DFT results

Crystal, Space group, Functional, Result
PtZn2In, I-4m2, AM05, cell volume 125.1 Å³; number of atoms in the cell 8
MgSn3, P63/mmc, PBE+D3, cell volume (8 atoms) 208.3 Å³
Zr2WCr2Mo, No. 12, TM, cell volume 198.5 Å³; number of formula units Z 2; volume per atom 16.54 Å³
CaSnZn2O4, No. 44, rev-vdW-DF2, cell volume (Z = 2) 256.2 Å³
TiNi5Ge, Amm2, r2SCAN, cell volume (28 atoms) 319.2 Å³; volume per atom 11.40 Å³
AuAsO4, No. 82, PBEsol, cell volume (12 atoms) 163.6 Å³
ScSbO4, No. 14, SevenNet-l3i5 (machine-learned potential), cell volume 146.7 Å³; number of atoms in the cell 12
Mg6O4SeS, P-3m1, PBE+D3(BJ), cell volume (Z = 1) 150.0 Å³
MoCo5, No. 65, r2SCAN, cell volume 136.2 Å³; number of formula units Z 2; volume per atom 11.35 Å³
Hg4ZnSe2Te3, No. 44, PBEsol, cell volume 615.1 Å³; number of formula units Z 2; volume per atom 30.76 Å³
LiSrFe4P4, No. 123, PBEsol, cell volume 140.9 Å³; number of formula units Z 1
SnVSe2, R-3m, r2SCAN, "cell volume (hexagonal axes, Z = 3) 280.6 Å³"
Li2TaNbO6, R-3, SevenNet-l3i5 (machine-learned potential), cell volume (hexagonal axes) 331.0 Å³; number of formula units Z 3
HgS, No. 142, r2SCAN+rVV10, cell volume 745.0 Å³; number of formula units Z 16
Sn2SeTe, P21/m, r2SCAN+rVV10, cell volume 477.8 Å³; number of formula units Z 4
TiVO4, Pca21, r2SCAN, cell volume (24 atoms) 216.7 Å³; volume per atom 9.030 Å³